| Formula | Space group | Theory | Calculated least direct gap [eV] |
|---|---|---|---|
| RbBr2F | P4/mmm | hybrid DFT (HSE06) | 2.93 |